Compound & Symmetry & Functional & Remark & Result \\
\hline
Sc₂RhGa & P4/mmm & r²SCAN & - & unit cell volume (4 atoms) 70.64 Å³; volume per atom 17.66 Å³ \\
chalcopyrite copper aluminum disulfide & I4̄2d & TM & - & unit cell volume 289.5 Å³; number of formula units Z 4 \\
CSn₃O₈ & R3m & MACE-MPA-0 (machine-learned potential) & - & unit cell volume (hexagonal axes, 36 atoms) 831.4 Å³ \\
InGaAl₄P₂Sb₄ & Cm & GAM & - & unit cell volume 674.6 Å³; number of atoms in the cell 24; volume per atom 28.11 Å³ \\
Zn₆GaAl & P4/mmm & r²SCAN & - & unit cell volume 119.8 Å³; number of atoms in the cell 8 \\
ScAl2Si & I-4m2 & MACE-MPA-0 (machine-learned potential) & - & unit cell volume 130.9 Å³; number of formula units Z 2 \\
Cu₃AgIn₃Sn & Pmm2 & PET-MAD-S 1.6 (machine-learned potential) & - & unit cell volume 147.7 Å³; number of atoms in the cell 8 \\
CdHg₃STe₃ & Pmm2 & PET-MAD-S 1.6 (machine-learned potential) & - & unit cell volume 262.9 Å³; number of formula units Z 1 \\
Lu₄Mg₃O₉ & R32 & r²SCAN & - & unit cell volume (hexagonal axes, Z = 3) 625.9 Å³; volume per atom 13.04 Å³ \\
LiAgTcCl₆ & P3̄1c & r²SCAN & - & unit cell volume (18 atoms) 402.3 Å³ \\
CuAg2Sn & Fm-3m & PET-MAD-S 1.6 (machine-learned potential) & - & unit cell volume 280.0 Å³; number of atoms in the cell 16; volume per atom 17.50 Å³ \\
SnGeO₃ & R3 & rVV10 & - & unit cell volume (hexagonal axes, Z = 6) 464.2 Å³; volume per atom 15.47 Å³ \\
La2ScFeO6 & Pm & PET-OMat-S (machine-learned potential) & - & unit cell volume (Z = 1) 158.2 Å³ \\
Gd₄Ru₇Ge₆ & Im3̄m & PBE+U & - & unit cell volume (34 atoms) 598.4 Å³; volume per atom 17.60 Å³ \\
BaPtGe₃ & I4mm & LAK & - & unit cell volume 225.9 Å³; number of atoms in the cell 10; volume per atom 22.59 Å³ \\
CrGa₄Ge & I4/m & r²SCAN & - & unit cell volume (Z = 8) 856.3 Å³; volume per atom 17.84 Å³ \\
B₅AlN₆ & R3 & PET-MAD-S 1.6 (machine-learned potential) & - & unit cell volume (hexagonal axes) 237.1 Å³; number of formula units Z 3; volume per atom 6.586 Å³ \\
ZrSi₅N₈ & I4̄ & PET-OMat-S+D3(BJ) (machine-learned potential) & - & unit cell volume 294.9 Å³; number of atoms in the cell 28 \\
Mg₅B₃O₉F & Cm & GGA-PBEsol & - & unit cell volume (Z = 2) 350.7 Å³; volume per atom 9.740 Å³ \\
CsSbCl4 & P-1 & vdW-DF3-opt2 & - & unit cell volume 381.0 Å³; number of formula units Z 2 \\
PbBi2O4 & I4/mmm & r2SCAN+rVV10 & - & unit cell volume 249.1 Å³; number of atoms in the cell 14 \\
Au₃Sb₂Te₂ & P1̄ & r2SCAN+rVV10 & - & unit cell volume (Z = 1) 187.0 Å³; volume per atom 26.71 Å³ \\
ZnSiO₃ (zinc metasilicate) & R3̄c & HSE & - & unit cell volume (hexagonal axes, 30 atoms) 250.4 Å³ \\
Cs₃H₂F & Immm & PBEsol+D3 & - & unit cell volume (Z = 2) 337.0 Å³ \\
GaAl(PO₄)₂ & C2 & r²SCAN & - & unit cell volume 342.5 Å³; number of formula units Z 2 \\
Sc2AsS & P63/mmc & r²SCAN & - & unit cell volume 154.2 Å³; number of atoms in the cell 8; volume per atom 19.28 Å³ \\
Mn3Si2Te6 & P-31c & PET-OMat-S (machine-learned potential) & not the ground state & unit cell volume 620.8 Å³; number of atoms in the cell 22 \\
Nd₃SiN & Pm3̄m & GGA-PBEsol & - & unit cell volume (5 atoms) 107.9 Å³; volume per atom 21.57 Å³ \\
Rb₂LaReN₄ & I4̄ & GGA-PBEsol & - & unit cell volume 338.1 Å³; number of formula units Z 2; volume per atom 21.13 Å³ \\
TaSi15C16 & Cm & r²SCAN & - & unit cell volume (64 atoms) 677.8 Å³ \\
Re₂GaC & R3m & r²SCAN & - & unit cell volume (hexagonal axes) 148.7 Å³; number of formula units Z 3 \\
Fe3Rh12Cu & P4/mmm & r²SCAN & - & unit cell volume (16 atoms) 214.7 Å³ \\